DFT results

Crystal, Symmetry, Method, Result
C5H4ClN3O2, Pnma, r²SCAN+rVV10, mean Bader charge (C) 0.46 e; mean Bader charge (H) 0.31 e; mean Bader charge (O) -0.52 e; mean Bader charge (N) -0.76 e; mean Bader charge (Cl) -0.21 e
CoFe8, "I4/mmm, No. 139", r²SCAN, mean Bader charge (Fe) 0.03 e; mean Bader charge (Co) -0.27 e
ZrTa3Fe8, R3m, r²SCAN, mean Bader charge (Zr) 1.45 e; mean Bader charge (Ta) 0.76 e; mean Bader charge (Fe) -0.47 e
Zn7PdLa2, "P-4m2, No. 115", r²SCAN, mean Bader charge (La) 1.52 e; mean Bader charge (Pd) -0.86 e; mean Bader charge (Zn) -0.31 e
Sn2RbCsCl6, "C2/c, No. 15", r²SCAN+rVV10, mean Bader charge (Cs) 0.88 e; mean Bader charge (Rb) 0.88 e; mean Bader charge (Sn) 1.23 e; mean Bader charge (Cl) -0.71 e
AlBi2Se2BrCl4, "P-1, No. 2", r²SCAN+rVV10, mean Bader charge (Bi) 1.26 e; mean Bader charge (Al) 2.46 e; mean Bader charge (Se) -0.58 e; mean Bader charge (Br) -0.60 e; mean Bader charge (Cl) -0.80 e
YGeSi, "Cmcm, No. 63", r²SCAN, mean Bader charge (Y) 1.63 e; mean Bader charge (Ge) -0.63 e; mean Bader charge (Si) -1.00 e
CsPO3, "Pnma, No. 62", r²SCAN, mean Bader charge (Cs) 0.91 e; mean Bader charge (P) 3.85 e; mean Bader charge (O) -1.59 e
Zr10In3Bi3, P-62m, r²SCAN, mean Bader charge (Zr) 0.98 e; mean Bader charge (In) -1.63 e; mean Bader charge (Bi) -1.64 e
CuSr3Ge3, "C2/m, No. 12", r²SCAN, mean Bader charge (Sr) 1.34 e; mean Bader charge (Cu) -0.42 e; mean Bader charge (Ge) -1.20 e
Ga4Sr7Ba3, "C2/m, No. 12", r²SCAN, mean Bader charge (Ba) 0.98 e; mean Bader charge (Sr) 1.01 e; mean Bader charge (Ga) -2.46 e
Ba6AsP2Cl3, C2/m, r²SCAN+rVV10, mean Bader charge (Ba) 1.38 e; mean Bader charge (As) -1.86 e; mean Bader charge (P) -1.89 e; mean Bader charge (Cl) -0.88 e
Co3OF5, "Amm2, No. 38", r²SCAN+U, mean Bader charge (Co) 1.63 e; mean Bader charge (O) -1.05 e; mean Bader charge (F) -0.77 e
TbRu2Si2, I4/mmm, r²SCAN, mean Bader charge (Tb) 1.70 e; mean Bader charge (Ru) -1.11 e; mean Bader charge (Si) 0.27 e
GaRbBr3, "P2_1/c, No. 14", r²SCAN+rVV10, mean Bader charge (Rb) 0.86 e; mean Bader charge (Ga) 0.96 e; mean Bader charge (Br) -0.61 e
Pd8Ag2Bi, C2/m, r²SCAN, mean Bader charge (Pd) -0.12 e; mean Bader charge (Ag) 0.13 e; mean Bader charge (Bi) 0.74 e
Ag6ScY5, "Cmmm, No. 65", r²SCAN, mean Bader charge (Y) 1.59 e; mean Bader charge (Sc) 1.51 e; mean Bader charge (Ag) -1.58 e
C3H5N, "Pnma, No. 62", r²SCAN+rVV10, mean Bader charge (C) 0.35 e; mean Bader charge (H) 0.06 e; mean Bader charge (N) -1.34 e
WCuBa2O6, "C2, No. 5", r²SCAN+U, mean Bader charge (Ba) 1.63 e; mean Bader charge (Cu) 1.20 e; mean Bader charge (W) 3.14 e; mean Bader charge (O) -1.27 e
Ni2CuTeO6, "P1, No. 1", r²SCAN+U, mean Bader charge (Cu) 1.29 e; mean Bader charge (Ni) 1.34 e; mean Bader charge (Te) 3.36 e; mean Bader charge (O) -1.22 e
RuFeP, "Pnma, No. 62", r²SCAN, mean Bader charge (Fe) 0.40 e; mean Bader charge (Ru) 0.08 e; mean Bader charge (P) -0.49 e
La2RhPtGe4, Amm2, r²SCAN, mean Bader charge (La) 1.58 e; mean Bader charge (Rh) -0.92 e; mean Bader charge (Pt) -1.27 e; mean Bader charge (Ge) -0.24 e
TaGdCa2O6, "Pc, No. 7", r²SCAN, mean Bader charge (Ca) 1.59 e; mean Bader charge (Gd) 2.15 e; mean Bader charge (Ta) 3.00 e; mean Bader charge (O) -1.39 e
Fe2Pd3Cu3, Immm, r²SCAN, mean Bader charge (Fe) 0.47 e; mean Bader charge (Pd) -0.43 e; mean Bader charge (Cu) 0.11 e